Compound & Space group & System & Functional & Result \\
\hline
Al2CS & No. 115 & erbium substituting for aluminum (Er_Al) & r2SCAN with HSE06 band edges & number of unpaired electrons outside 4f shells in charge state +2 0.00; number of unpaired electrons outside 4f shells in charge state +1 1; number of unpaired electrons outside 4f shells in charge state 0 0.00 \\
RbDyS2 & R-3m & Tm on Dy's site & r2SCAN+rVV10 with HSE06 band edges & number of unpaired electrons outside 4f shells in charge state +1 1; number of unpaired electrons outside 4f shells in charge state 0 0.00 \\
CaAl2O4 & P21/m & Gd on Ca's site & r2SCAN with HSE06 band edges & number of unpaired electrons outside 4f shells in charge state +1 0.00; number of unpaired electrons outside 4f shells in charge state 0 1; number of unpaired electrons outside 4f shells in charge state -1 2; number of unpaired electrons outside 4f shells in charge state -2 1 \\
SrAl2Se4 & No. 66 & terbium substituting for strontium (Tb_Sr) & r2SCAN+rVV10 with HSE06 band edges & number of unpaired electrons outside 4f shells in charge state +1 0.00; number of unpaired electrons outside 4f shells in charge state 0 1; number of unpaired electrons outside 4f shells in charge state -1 0.00; number of unpaired electrons outside 4f shells in charge state -2 1 \\